Simulation summary

Q: What does B3LYP-D3(BJ) energies with OrbMol vibrations in transition-state theory give for B(C(F)F)Cl2, 100 °C?
A: The common logarithm of the selectivity for the oxide surface is -5.53.